Computed values

TaHfCrC₃ (Imm2); r2SCAN meta-GGA (remark: another spin order may be lower); magnetic moment: 2.54 μB per formula unit
Li2BeTc4N8 (R-3m); r2SCANh; magnetic moment: 0.00 μB/formula unit